* ordered MgSnAs₁.₅P₀.₅ in C2, No. 5: r2SCAN+rVV10 mass density 4.21 g/cm³, signed distance to the hull of all other phases (positive above) 2 meV/atom, cohesive energy Ec 3.31 eV per atom
* Ti4MoTe4 in I4/m: r2SCAN+rVV10 mass density 6.59 g/cm³, signed distance to the hull of all other phases (positive above) -6 meV/atom, cohesive energy Ec 4.71 eV per atom, density of states at the Fermi level 0.27 per eV per atom
* amorphous Ni61Zr21Hf18: DFT-r2SCAN (remark: a learned potential made the glass) ρ 9.749 g/cm³, per-atom formation energy -0.358 eV per atom
* non-crystalline Ge₂₁Sb₂₂Te₂₉Se₂₈: r2SCAN+rVV10 (remark: a learned potential made the glass) ρ 5.305 g/cm³, Young's modulus (Y) 21.4 GPa, mean coordination 2.73, average distance between bonded atoms 2.678 angstrom, per-atom formation energy -0.0670 eV per atom
* P4S10 in R3: r2SCAN+D4 mass density 1.75 g/cm³, signed distance to the hull of all other phases (positive above) 28 meV/atom [lab value: P4S10 (P-1): density 2.09 g/cm³ (290 K, triclinic)]
* Nb4Sb3Se4S4 in P-1: r2SCAN+rVV10 mass density 5.55 g/cm³, signed distance to the hull of all other phases (positive above) 50 meV/atom, cohesive energy Ec 4.78 eV per atom, density of states at the Fermi level 0.55 per eV per atom